Calculated properties

crystal  space group  functional  result
LaY₃Ga₄  P4/mmm, #123  r²SCAN  interband imaginary permittivity ε″ at 0.5 eV 4.3; interband imaginary permittivity ε″ at 0.75 eV 14; interband imaginary permittivity ε″ at 1 eV 31; interband imaginary permittivity ε″ at 1.25 eV 44; interband imaginary permittivity ε″ at 1.5 eV 39; interband imaginary permittivity ε″ at 2 eV 30
Th₂PtP₂  P6₃/mmc, #194  r²SCAN  interband imaginary permittivity ε″ at 0.5 eV 34; interband imaginary permittivity ε″ at 0.75 eV 37; interband imaginary permittivity ε″ at 1 eV 31; interband imaginary permittivity ε″ at 1.25 eV 30; interband imaginary permittivity ε″ at 1.5 eV 23; interband imaginary permittivity ε″ at 2 eV 11
Sr₂YIrO₆  Fm3̄m, #225  r²SCAN  interband imaginary permittivity ε″ at 3 eV 2.6; interband imaginary permittivity ε″ at 5 eV 0.42
Cu₄Au₃  I4/mmm, #139  r²SCAN  interband imaginary permittivity ε″ at 3 eV 6.4; interband imaginary permittivity ε″ at 5 eV 5.0
Pd₃PtSb₂  Cmc2₁, #36  r²SCAN  interband imaginary permittivity ε″ at 3 eV 11; interband imaginary permittivity ε″ at 5 eV 7.1
Ag₂AuF₈  C2/m, #12  r²SCAN  interband imaginary permittivity ε″ at 3 eV 1.4; interband imaginary permittivity ε″ at 5 eV 0.68
Hf₃RhZn₂  P4/mmm, #123  r²SCAN  interband imaginary permittivity ε″ at 0.5 eV 56; interband imaginary permittivity ε″ at 0.75 eV 39; interband imaginary permittivity ε″ at 1 eV 28; interband imaginary permittivity ε″ at 1.25 eV 25; interband imaginary permittivity ε″ at 1.5 eV 29; interband imaginary permittivity ε″ at 2 eV 25
Ba₃Pd₄Sn₄  Immm, #71  r²SCAN  interband imaginary permittivity ε″ at 0.5 eV 74; interband imaginary permittivity ε″ at 0.75 eV 39; interband imaginary permittivity ε″ at 1 eV 33; interband imaginary permittivity ε″ at 1.25 eV 28; interband imaginary permittivity ε″ at 1.5 eV 16; interband imaginary permittivity ε″ at 2 eV 10
Sn4AsTeSe2  P2/m  r²SCAN+rVV10  interband imaginary permittivity ε″ at 3 eV 18; interband imaginary permittivity ε″ at 5 eV 3.3
NbV₂W  Fm3̄m, #225  r²SCAN  interband imaginary permittivity ε″ at 0.5 eV 34; interband imaginary permittivity ε″ at 0.75 eV 13; interband imaginary permittivity ε″ at 1 eV 11; interband imaginary permittivity ε″ at 1.25 eV 17; interband imaginary permittivity ε″ at 1.5 eV 17; interband imaginary permittivity ε″ at 2 eV 26
FeCoB  Fmmm, #69  r²SCAN  interband imaginary permittivity ε″ at 3 eV 19; interband imaginary permittivity ε″ at 5 eV 8.5
LaCo₂BP  I4mm, #107  r²SCAN  interband imaginary permittivity ε″ at 3 eV 13; interband imaginary permittivity ε″ at 5 eV 9.5
Mg2AgGa7  P-4m2  r²SCAN  interband imaginary permittivity ε″ at 3 eV 18; interband imaginary permittivity ε″ at 5 eV 3.6
CrFe7  Fm-3m  r²SCAN  interband imaginary permittivity ε″ at 3 eV 15; interband imaginary permittivity ε″ at 5 eV 7.2
Ca3Ag4In4  Immm  r²SCAN  interband imaginary permittivity ε″ at 3 eV 9.4; interband imaginary permittivity ε″ at 5 eV 3.8
Hf3NbRh2  P4/mmm  r²SCAN  interband imaginary permittivity ε″ at 3 eV 12; interband imaginary permittivity ε″ at 5 eV 13
Ca₂Zn₂In  Cmmm, #65  r²SCAN  interband imaginary permittivity ε″ at 0.5 eV 65; interband imaginary permittivity ε″ at 0.75 eV 41; interband imaginary permittivity ε″ at 1 eV 28; interband imaginary permittivity ε″ at 1.25 eV 29; interband imaginary permittivity ε″ at 1.5 eV 13; interband imaginary permittivity ε″ at 2 eV 6.5
LaIrInGa₄  P4/mmm, #123  r²SCAN  interband imaginary permittivity ε″ at 3 eV 17; interband imaginary permittivity ε″ at 5 eV 9.6
Mg2Pd3Ga  Cmmm  r²SCAN  interband imaginary permittivity ε″ at 0.5 eV 43; interband imaginary permittivity ε″ at 0.75 eV 16; interband imaginary permittivity ε″ at 1 eV 9.6; interband imaginary permittivity ε″ at 1.25 eV 5.6; interband imaginary permittivity ε″ at 1.5 eV 4.0; interband imaginary permittivity ε″ at 2 eV 5.2
Sc₂Rh₄Ga₃  C2/m, #12  r²SCAN  interband imaginary permittivity ε″ at 3 eV 14; interband imaginary permittivity ε″ at 5 eV 12
Ag6AlSn  P4/mmm  r²SCAN  interband imaginary permittivity ε″ at 3 eV 7.4; interband imaginary permittivity ε″ at 5 eV 4.6
LuPtGa  Pnma, #62  r²SCAN  interband imaginary permittivity ε″ at 3 eV 12; interband imaginary permittivity ε″ at 5 eV 7.0
YNi₅B₂  Immm, #71  r²SCAN  interband imaginary permittivity ε″ at 0.5 eV 46; interband imaginary permittivity ε″ at 0.75 eV 42; interband imaginary permittivity ε″ at 1 eV 50; interband imaginary permittivity ε″ at 1.25 eV 42; interband imaginary permittivity ε″ at 1.5 eV 34; interband imaginary permittivity ε″ at 2 eV 21
BaYIn  P4/nmm  r²SCAN  interband imaginary permittivity ε″ at 0.5 eV 19; interband imaginary permittivity ε″ at 0.75 eV 19; interband imaginary permittivity ε″ at 1 eV 22; interband imaginary permittivity ε″ at 1.25 eV 18; interband imaginary permittivity ε″ at 1.5 eV 15; interband imaginary permittivity ε″ at 2 eV 16
Hf₂PtCu₃  P4mm, #99  r²SCAN  interband imaginary permittivity ε″ at 3 eV 15; interband imaginary permittivity ε″ at 5 eV 13
La2RuIrGe4  Amm2  r²SCAN  interband imaginary permittivity ε″ at 0.5 eV 52; interband imaginary permittivity ε″ at 0.75 eV 34; interband imaginary permittivity ε″ at 1 eV 28; interband imaginary permittivity ε″ at 1.25 eV 17; interband imaginary permittivity ε″ at 1.5 eV 18; interband imaginary permittivity ε″ at 2 eV 13
LaPdAg  P6̄2m, #189  r²SCAN  interband imaginary permittivity ε″ at 0.5 eV 47; interband imaginary permittivity ε″ at 0.75 eV 46; interband imaginary permittivity ε″ at 1 eV 36; interband imaginary permittivity ε″ at 1.25 eV 28; interband imaginary permittivity ε″ at 1.5 eV 25; interband imaginary permittivity ε″ at 2 eV 11
ScGaGe₂  I4/mmm, #139  r²SCAN  interband imaginary permittivity ε″ at 0.5 eV 69; interband imaginary permittivity ε″ at 0.75 eV 56; interband imaginary permittivity ε″ at 1 eV 51; interband imaginary permittivity ε″ at 1.25 eV 51; interband imaginary permittivity ε″ at 1.5 eV 49; interband imaginary permittivity ε″ at 2 eV 38
YMg₃Zn₈  R3m, #160  r²SCAN  interband imaginary permittivity ε″ at 0.5 eV 140; interband imaginary permittivity ε″ at 0.75 eV 103; interband imaginary permittivity ε″ at 1 eV 63; interband imaginary permittivity ε″ at 1.25 eV 49; interband imaginary permittivity ε″ at 1.5 eV 39; interband imaginary permittivity ε″ at 2 eV 28
CaIr₄Si₂  P4₂/mnm, #136  r²SCAN  interband imaginary permittivity ε″ at 3 eV 20; interband imaginary permittivity ε″ at 5 eV 6.7
Y₂Rh₅Zn₅  Pmmm, #47  r²SCAN  interband imaginary permittivity ε″ at 0.5 eV 68; interband imaginary permittivity ε″ at 0.75 eV 53; interband imaginary permittivity ε″ at 1 eV 40; interband imaginary permittivity ε″ at 1.25 eV 34; interband imaginary permittivity ε″ at 1.5 eV 26; interband imaginary permittivity ε″ at 2 eV 18
Li₄Sr₂PbSn  Pmm2, #25  r²SCAN  interband imaginary permittivity ε″ at 3 eV 10; interband imaginary permittivity ε″ at 5 eV 3.5